Calculated properties

Task: estimate the r²SCAN result for Hf4InGa [Cmmm].
Answer: longest distance from In to its first shell of neighbours 2.975 Å